DFT results

Task: estimate the r²SCAN+SOC result for BaNiN3 (barium nickel nitride) (#12) (remark: The undoped crystal's own electrons and holes change the coefficient by 10 μV/K or more up to 10¹⁹ per cm³ at 600 K and up to 10²⁰ at 900 K, and the second set's often at heavier doping and lower temperature too. Those values, of which some even have their sign reversed, hang on the gap, and on giving electrons and holes the same relaxation time. r2SCAN usually makes a gap too narrow. HSE06 gives these bands a gap of 1.66 eV; The holes are so heavy that they may hop rather than move in bands, which the calculation assumes).
Answer: undoped carriers of each sign (300 K) 7.2e+15 per cm³, undoped carriers of each sign (600 K) 5.7e+18 per cm³ and undoped carriers of each sign (900 K) 5.9e+19 per cm³

Q: What does r²SCAN+SOC give for SmN (Fm-3m) (remark: The undoped crystal's own electrons and holes change the coefficient by 10 μV/K or more up to 10¹⁹ per cm³ at 300 K, up to 10²⁰ at 600 K and up to 10²⁰ at 900 K, and the second set's often at heavier doping and lower temperature too. Those values, of which some even have their sign reversed, hang on the gap, and on giving electrons and holes the same relaxation time. r2SCAN usually makes a gap too narrow. In the DFT code and without spin-orbit coupling, HSE06 gives these bands a gap of 0.65 eV)?
A: The undoped carriers of each sign (300 K) is 5.9e+17 per cm³, the undoped carriers of each sign (600 K) is 9e+18 per cm³ and the undoped carriers of each sign (900 K) is 3.2e+19 per cm³.

Task: estimate the r²SCAN+SOC result for famatinite-type Cu3AsSe4 (remark: The undoped crystal's own electrons and holes change the coefficient by 10 μV/K or more up to 10²¹ per cm³ at 300 K, up to 10²¹ at 600 K and up to 10²¹ at 900 K, and the second set's often at heavier doping and lower temperature too. Those values hang on the overlap, and on giving electrons and holes the same relaxation time. r2SCAN can close a real gap. HSE06 gives these bands no gap).
Answer: undoped carriers of each sign (300 K) 6.8e+20 per cm³, undoped carriers of each sign (600 K) 7.7e+20 per cm³ and undoped carriers of each sign (900 K) 9.2e+20 per cm³

Task: estimate the HSE06+SOC result for Cs7Au5O2 (cesium gold oxide) (#71).
Answer: undoped carriers of each sign (900 K) 4.3e+15 per cm³

Q: What does r²SCAN+SOC give for the Ho-Au-Sn compound HoAuSn (#216) (remark: The undoped crystal's own electrons and holes change the coefficient by 10 μV/K or more up to 10²⁰ per cm³ at 300 K, up to 10²⁰ at 600 K and up to 10²⁰ at 900 K, and the second set's often at heavier doping and lower temperature too. Those values, of which some even have their sign reversed, hang on the overlap, and on giving electrons and holes the same relaxation time. r2SCAN can close a real gap. In the DFT code and without spin-orbit coupling, HSE06 gives these bands a gap of 0.21 eV)?
A: The undoped carriers of each sign (300 K) is 3.4e+19 per cm³, the undoped carriers of each sign (600 K) is 6.8e+19 per cm³ and the undoped carriers of each sign (900 K) is 1.1e+20 per cm³.

Task: estimate the HSE06+SOC result for Nb2Co2GaBi (I-42d).
Answer: undoped carriers of each sign (600 K) 8.1e+14 per cm³ and undoped carriers of each sign (900 K) 1.4e+17 per cm³

Task: estimate the HSE06+SOC result for HfZnPN (R-3m).
Answer: undoped carriers of each sign (600 K) 4e+16 per cm³ and undoped carriers of each sign (900 K) 9.5e+17 per cm³

Q: What does r²SCAN+SOC give for ZnIn3AsTe4 (#1) (remark: The undoped crystal's own electrons and holes change the coefficient by 10 μV/K or more up to 10¹⁸ per cm³ at 900 K, and the second set's often at heavier doping and lower temperature too. Those values hang on the gap, and on giving electrons and holes the same relaxation time. r2SCAN usually makes a gap too narrow. HSE06 gives these bands a gap of 1.20 eV)?
A: The undoped carriers of each sign (600 K) is 1.4e+15 per cm³ and the undoped carriers of each sign (900 K) is 6.4e+16 per cm³.

Task: estimate the r²SCAN+SOC result for CuHg2BS4 (#82) (remark: The undoped crystal's own electrons and holes change the coefficient by 10 μV/K or more up to 10¹⁹ per cm³ at 600 K and up to 10²⁰ at 900 K, and the second set's often at heavier doping and lower temperature too. Those values, of which some even have their sign reversed, hang on the gap, and on giving electrons and holes the same relaxation time. r2SCAN usually makes a gap too narrow. HSE06 gives these bands a gap of 1.27 eV).
Answer: undoped carriers of each sign (300 K) 1.4e+15 per cm³, undoped carriers of each sign (600 K) 3.8e+17 per cm³ and undoped carriers of each sign (900 K) 3.8e+18 per cm³

Q: What does r²SCAN+SOC give for BiCuS2 (Pnma) (remark: The undoped crystal's own electrons and holes change the coefficient by 10 μV/K or more up to 10¹⁹ per cm³ at 600 K and up to 10²⁰ at 900 K, and the second set's often at heavier doping and lower temperature too. Those values, of which some even have their sign reversed, hang on the gap, and on giving electrons and holes the same relaxation time. r2SCAN usually makes a gap too narrow)?
A: The undoped carriers of each sign (300 K) is 1.5e+15 per cm³, the undoped carriers of each sign (600 K) is 1.2e+18 per cm³ and the undoped carriers of each sign (900 K) is 1.6e+19 per cm³.

Task: estimate the r²SCAN+SOC result for Rb2GeSe3 (#12).
Answer: undoped carriers of each sign (900 K) 3.9e+15 per cm³

Q: What does r²SCAN+SOC give for AgNbTeO6 (#163) (remark: The undoped crystal's own electrons and holes change the coefficient by 10 μV/K or more up to 10¹⁸ per cm³ at 600 K and up to 10¹⁹ at 900 K, and the second set's often at heavier doping and lower temperature too. Those values, of which some even have their sign reversed, hang on the gap, and on giving electrons and holes the same relaxation time. r2SCAN usually makes a gap too narrow. HSE06 gives these bands a gap of 1.99 eV)?
A: The undoped carriers of each sign (600 K) is 8.1e+16 per cm³ and the undoped carriers of each sign (900 K) is 2.5e+18 per cm³.